Computed values

formula  symmetry  case  method  result
In$_{4}$Au$_{4}$Ba$_{3}$  Immm  -  r2SCAN  principal EFG component V$_{zz}$ at the In site 5.60 ×10²¹ V/m²; EFG asymmetry (In) 0.76; magnitude of the In quadrupole coupling constant 104 MHz; highest-frequency In NQR line 16.6 MHz
PtNaO$_{6}$I  P312  -  MACE-MPA-0 (machine-learned potential)  Hill shear modulus 27.76 GPa; isotropic Young's modulus in the Voigt–Reuss–Hill (VRH) scheme 69.12 GPa; elastic stiffness constant C$_{11}$ 162.5 GPa; elastic stiffness constant C$_{12}$ 60.55 GPa; elastic stiffness constant C$_{13}$ 18.08 GPa; elastic stiffness constant C$_{33}$ 30.87 GPa
MnTiB$_{2}$O$_{6}$  R$\bar{3}$  at a temperature of 600 K  r²SCAN+U  lattice component of thermal conductivity (κ$_{l}$) 4.8 W m⁻¹ K⁻¹; lattice thermal conductivity κ$_{pure}$ of isotopically pure material 4.8 W m⁻¹ K⁻¹; lattice thermal conductivity at a grain size of 100 nm 4.0 W m⁻¹ K⁻¹; lattice thermal diffusivity α$_{L}$ 1.3 mm²/s; ρc_v 3.67 MJ/(m³ K); C$_{v}$-weighted anharmonic phonon linewidth as % of frequency 2.9
ScAsO$_{3}$  R3m  -  HSE06  theoretical energy band gap 5.66 eV
PdTlCsCl$_{4}$  Pmmm  -  HSE06  theoretical energy band gap 2.78 eV
Ba$_{2}$S$_{3}$  I4$_{1}$md  -  r²SCAN + SOC  electrical conductivity per relaxation time σ/τ of the undoped material at 900 K 0.00032 ×10¹⁸ per Ω m s
Ba2FeTiO6  Fm-3m  -  r²SCAN+U  DOS effective mass m$_{d}$* of the conduction band 4.1 m₀; electron effective density of states (Nc) at 300 K 2.1e+20 cm^-3; energy offset of the next same-spin conduction band 0.00 eV; absolute energy difference between the majority- and minority-spin conduction band edges 0.96 eV; m$_{h}$* 2.3 m₀; m*$_{DOS}$,h 3.6 m₀
Li$_{2}$MgGeO$_{4}$ (lithium magnesium germanate)  Pmn2$_{1}$  at a temperature of 600 K  r2SCAN  median free path ℓ of the phonons that carry heat 20 nm; median velocity of the phonons responsible for heat conduction 3.4 km s⁻¹; median lifetime of heat-carrying phonons 5.8 ps
interface between Sr(111) and WB(110)  -  -  r²SCAN+rVV10  ideal work of separation (W$_{sep}$) 2.12 J m-2; work of adhesion (capped at twice the metal surface energy) 0.86 J m-2; contact angle 0 °; interface distance d$_{int}$ 2.27 Å
Fe$_{2}$Fr$_{3}$Cl$_{8}$  C2/m  -  r²SCAN+U+rVV10  saturation magnetic polarisation J$_{s}$ 0.24 T; spin polarization of the density of states at the Fermi level -100 %
Ni$_{8}$ZrYB$_{2}$  P6/mmm  -  r2SCAN  principal EFG component V$_{zz}$ at the B site -0.65 ×10²¹ V/m²; EFG asymmetry (B) 0.00; magnitude of the B quadrupole coupling constant 0.642 MHz; highest-frequency B NQR line 0.321 MHz
Hf$_{5}$Ge$_{3}$  P6$_{3}$/mcm  Ti incorporated on the Hf sublattice (Ti$_{Hf}$) (8-fold site), x_Ti = 5%  HSE06  N(E) within ~0.4 eV of E$_{F}$ 0.374 states/eV per atom